Computed values

Nb1 Se4 Ti1 in P$\bar{6}$m2 by rev-vdW-DF2 → cell volume (6 atoms) 128.2 Å³
Cl5 Sb1 in P6$_3$/mmc by rev-vdW-DF2 → unit-cell volume 376.2 Å³, number of atoms in the cell 12, volume per atom 31.35 Å³
Au1 Bi1 Ce1 O6 Sr1 in Pm by DFT (PBEsol) → unit cell volume (Z = 1) 146.0 Å³
As1 F6 Na1 in I4/m by r2SCAN meta-GGA → unit cell volume (16 atoms) 245.9 Å³
Ni1 Ru1 Ta2 in P4/mmm by BEEF-vdW → unit-cell volume 61.18 Å³, number of atoms in the cell 4
Fe1 Rb1 Se2 in I$\bar{4}$m2 by r2SCAN+rVV10 → unit cell volume 213.6 Å³, number of formula units Z 2
B1 In1 P1 Sb1 in Pmm2 by DFT (PBEsol) → cell volume V (Z = 1) 84.43 Å³
Mo3 Na1 Se3 in P6$_3$/m by r2SCAN meta-GGA → unit-cell volume 299.2 Å³, number of formula units Z 2, volume per atom 21.37 Å³